First-principles data

orthorhombic beryllium silicon nitride (Pna2₁)
functional: DFT-r2SCAN
explicit (electron-phonon) part of the temperature derivative of the energy gap at 300 K: -0.29 meV/K
constant-volume zero-point band-gap renormalisation: -455 meV
explicit electron-phonon contribution to the E_g shift at 300 K (zero-point plus thermal): -488 meV

rhombohedral barium titanium oxide
functional: DFT-r2SCAN
slope of E_g(T) at T = 300 K: -0.34 meV/K
ΔE_g(ZPR): -442 meV
band gap renormalization at 300 K: -489 meV
E_g(300 K) − E_g(0 K): -47 meV
Tr(ε_∞)/3: 5.30
experiment: BaTiO3 (P4mm): electronic permittivity = 5.4